Crystal  Space group  Method  Total spin moment per formula unit [μB]
Ce3Ni2B2N3  I4/mmm  DFT (r2SCAN)  1.83